Computed values

formula & symmetry & system & functional & remark & result \\
\hline
β-distrontium silicate & - & - & HSE06 & - & theoretical band gap E$_{g}$ 6.35 eV \\
Eu$_{5}$(BO$_{3}$)$_{3}$Cl & C222$_{1}$, No. 20 & - & r2SCAN shifted to the HSE06 gap & - & refractive index for 589 nm light polarised parallel to the a-axis 2.01; refractive index along the b axis at 589 nm 2.07; refractive index n in the crystallographic c direction at λ = 589 nm 2.06 \\
Bi$_{4}$O$_{2}$S$_{2}$TeSe & Cm, No. 8 & - & rVV10 & - & average volume per atom 26.1 A^3/atom \\
tetragonal double perovskite barium holmium tantalate & - & - & HSE06 & - & electronic contribution to the dielectric constant 4.07; refr. index 2.02; double refraction 0.007; reflectivity below the band gap 0.114; α$_{e}$ 18.1 Å³ per formula unit \\
2H-caesium nickel fluoride & - & - & r2SCAN+U & - & modulus of the nickel nuclear quadrupole coupling e²Qq/h 1.28 MHz; highest ν$_{NQR}$(Ni) 0.641 MHz; main component V$_{zz}$ of the EFG tensor at F -6.22 ×10²¹ V/m²; F-site field-gradient asymmetry parameter 0.02 \\
C$_{5}$H$_{6}$ClCrNO$_{3}$ & Cc, No. 9 & - & r2SCAN+rVV10 & - & effective mass of electrons 32.00 m_e \\
NbFe$_{5}$Al$_{4}$ & P4/mmm, No. 123 & - & r²SCAN & - & Fermi-level DOS projected onto Nb 4d orbitals (per eV per Nb atom) 0.35; Fermi-level DOS projected onto Fe 3d orbitals (per eV per Fe atom) 0.47; Fermi-level DOS projected onto Al 3p orbitals (per eV per Al atom) 0.12 \\
Na$_{4}$SnO$_{3}$ & Cc, No. 9 & - & r²SCAN & - & frequency of the strongest IR mode 512 cm-1; I$_{IR}$ of the strongest band 558 km/mol; total integrated IR intensity 2783 km/mol; highest polar longitudinal optical phonon frequency 610 cm-1 \\
wurtz-kesterite Li$_{2}$ZnSnS$_{4}$ & - & holes & r2SCAN+SOC & - & peak relaxation-time-normalized power factor at room temperature 11 ×10¹⁰ W/(m K² s); peak relaxation-time-normalized power factor at 600 K 26 ×10¹⁰ W/(m K² s); peak relaxation-time-normalized power factor at 900 K 34 ×10¹⁰ W/(m K² s) \\
InNbS$_{4}$ & P1, No. 1 & no spin & r2SCAN+rVV10 & - & ΔE$_{f}$ -0.91 eV per atom \\
Sc$_{3}$AsTe$_{3}$ & P2$_{1}$/m, No. 11 & temperature: 300, grain: 20 & Boltzmann equation in PET-MAD, on a structure that the potential relaxed and DFT didn't & without scattering by electrons & MLIP-BTE κ$_{l}$ ∥ b at room temperature 5.17 W/m-K; κ$_{L}$ along c at room temperature (MLIP-BTE) 3.28 W/m-K; average lattice thermal conductivity at room temperature for a grain size of 20 nm (BTE, machine-learning potential) 1.43 W/m-K \\
Ruddlesden-Popper Ba$_{2}$ZrO$_{4}$ & I4/mmm, No. 139 & K at the Ba position (KBa) & DD-RSH-CAM & - & trap level E$_{t}$ − E$_{v}$ (+1/0) 1.45 eV; trap depth E$_{c}$ − E$_{t}$ (+1/0) 4.49 eV; trap level E$_{t}$ − E$_{v}$ (0/-1) 1.82 eV; trap depth E$_{c}$ − E$_{t}$ (0/-1) 4.11 eV \\